First-principles data

## Ir4RhCa2B4 (space group Fmmm)
r²SCAN results
elastic constant C44: 87.1 GPa
elastic constant C55: 102 GPa
elastic constant C66: 83.7 GPa

## RhCrAlO6 (space group P4_2nm)
r²SCAN results
ħω_p: 1.63 eV
rms Fermi velocity ⟨v_F²⟩^(1/2): 1.93 ×10⁵ m/s
figure of merit ρ0λ: 37.1 ×10⁻¹⁶ Ω m²
plasma frequency along the direction where it is lowest: 1.40 eV
ωp,max: 2.02 eV
ρ0λ along the best axis: 24.6 ×10⁻¹⁶ Ω m²

## InTaHf2C2 (space group P6_3/mmc)
r²SCAN results
Im ε_inter at ħω = 0.5 eV: 36
Im ε_inter at ħω = 0.75 eV: 27
Im ε_inter at ħω = 1 eV: 26
Im ε_inter at ħω = 1.25 eV: 26
Im ε_inter at ħω = 1.5 eV: 26
Im ε_inter at ħω = 2 eV: 23

## HfNI (space group R-3m), electrons
r2SCAN + SOC results
remark: The undoped crystal's own electrons and holes change the coefficient by 10 μV/K or more up to 10¹⁹ per cm³ at 900 K, and the second set's often at heavier doping and lower temperature too. Those values hang on the gap, and on giving electrons and holes the same relaxation time. r2SCAN usually makes a gap too narrow. HSE06 gives these bands a gap of 1.32 eV
Seebeck coefficient α for a doping density of 1e+18/cm³ at 300 K: -593 uV/K
Seebeck coefficient α for a doping density of 1e+19/cm³ at 300 K: -394 uV/K
Seebeck coefficient α for a doping density of 1e+20/cm³ at 300 K: -196 uV/K
Seebeck coefficient α for a doping density of 1e+21/cm³ at 300 K: -36 uV/K

## La4AsPS2 (space group P2/m)
r2SCAN+rVV10 results
centroid of the occupied As 4p PDOS (EF = 0): -2.51 eV
electron occupation of the 3p subshell per phosphorus atom: 3.8
centroid of the occupied P 3p PDOS (EF = 0): -2.58 eV
electron occupation of the 3p subshell per sulfur atom: 4.6
centroid of the occupied S 3p PDOS (EF = 0): -4.44 eV

## Zn3WN4 (space group I-42m), holes
r2SCAN + SOC results
Seebeck coefficient α for a doping density of 1e+18/cm³ at 600 K: 767 uV/K
Seebeck coefficient α for a doping density of 1e+19/cm³ at 600 K: 568 uV/K
Seebeck coefficient α for a doping density of 1e+20/cm³ at 600 K: 371 uV/K
Seebeck coefficient α for a doping density of 1e+21/cm³ at 600 K: 183 uV/K

## Ru2Tm5 (space group C2/c)
r²SCAN results
real part of the dielectric function at 633 nm: 3.5
imaginary part of the dielectric function at 633 nm: 21

## C13H24OS2 (space group P2_1)
r2SCAN+rVV10 results
electron occupation of the 3p subshell per sulfur atom: 3.4
centre of gravity of the occupied S 3p states with respect to the top of the valence band: -3.16 eV

## RuPdCl6 (space group C2/m)
r2SCAN+rVV10 shifted to the HSE06 gap results
long-wavelength index of refraction: 2.36
high-frequency dielectric constant ε∞: 5.55
n(589 nm): 2.71
long-wavelength birefringence: 0.343
double refraction for 589 nm light: 0.478
direct optical absorption onset E_onset at 1 μm⁻¹: 1.99 eV

## Sr2ZrNbO6 (space group Fm-3m)
r²SCAN results
lightness in the CIE L*a*b* color space: 25
a*: -10
b* (CIELAB color): -12
C*ab: 16

## GaAg2YS4 (space group P1), vacant Ag site (Va_Ag), site 1a: 0.22 0.94 0.44
DD-RSH-CAM results
remark: further charges may be stable
ε(+/0) − Ev: 0.10 eV
Ec − ε(+/0): 2.10 eV
ε(0/−) − Ev: 0.61 eV
Ec − ε(0/−): 1.60 eV

## Li3PaSe4 (space group P2/c)
r²SCAN results
electric field gradient Vzz at Pa: 4.55 ×10²¹ V/m²
(Vxx − Vyy)/Vzz at the Pa site: 0.75

## GaIn2Sc3N6 (space group P-3m1), P dopant on a N site (P_N) (next to 3 Ga and 3 In), site fraction 1/18
SevenNet-l3i5+D3(BJ) (machine-learned potential) results
energy of substitution: 0.67 eV

## VTi2C2 (space group C2/m)
r²SCAN results
average Bader charge of Ti: 1.55 e
average Bader charge of V: 0.86 e
average Bader charge of C: -1.98 e

## ZnCaSrS3 (space group C2/c)
PBEsol results
atomic volume: 21.7 A^3/atom

## HgIn2Se3 (space group C2/m)
r2SCAN+rVV10 results
average Bader charge of Hg: 0.06 e
average Bader charge of In: 1.05 e
average Bader charge of Se: -0.72 e

## Zr2CeF11 (space group Ibam)
r2SCAN+U results
energy above the ground-state hull: 10 meV atom⁻¹
density: 4.05 g/cm³

## HfTiFe4 (space group P-3m1)
r²SCAN results
atomic volume: 13.9 A^3/atom

## α-ZnCl2
r²SCAN results
refractive index for light polarized perpendicular to the c axis: 1.720
refractive index for light polarized along the c axis: 1.753
expt.: refractive index 1.687 (α, at 589 nm, in the basal plane), refractive index 1.713 (α, at 589 nm, along c)

## RhYTe (space group F-43m)
B3LYP results
calculated electronic band gap: 1.34 eV

## InC3O6H3 (space group R3m)
LDA results
hole eff. mass (directional harmonic avg.): 1.622 mₑ

## C14H8F6N2 (space group P2_1/c)
HSE06 results
calculated minimum direct band gap: 3.11 eV
calculated band gap with SOC: 3.08 eV

## Ba3MgTe2O9 (space group P-3m1)
r²SCAN results
average volume of barium atoms by Bader partitioning: 22.1 Å³
average volume of magnesium atoms by Bader partitioning: 4.9 Å³
average volume of tellurium atoms by Bader partitioning: 10.7 Å³
average volume of oxygen atoms by Bader partitioning: 13.6 Å³

## RbKMn2Br6 (space group C2/c)
r2SCAN+U+rVV10 results
shortest Mn–Br bond length: 2.46 Å
shortest K–Br bond length: 3.14 Å
shortest Rb–Br bond length: 3.45 Å